Computed values

LDA run on Sn2 Sr1 Te3 [P-3m1] finished: unit-cell volume = 195.9 Å³, number of atoms in the cell = 6
PET-OMat-S (machine-learned potential) run on YSH [P-6m2] finished: conventional cell volume (Z = 1) = 45.60 Å³